DFT results

* AgGaTe2 (I-42d), (110) surface: band alignment in G0W0 (on r2SCAN's bands) surface ionization energy (G0W0) 5.80 eV, surface one-shot GW electron affinity at the most stable facet 4.39 eV
* Co2ErGe2 (I4/mmm, tetragonal): r2SCAN Re ε_r at 633 nm wavelength 1.7, ε_2 at 633 nm 14
* CdHg3S5Zn (R3m, rhombohedral): r2SCAN50 V/N 24.0 Å3/atom
* GeLaTi (I4/mmm, tetragonal): r2SCAN CIELAB lightness 72, CIE 1976 a* coordinate 2, CIELAB b* 1, colour coordinate C* (CIELAB) 3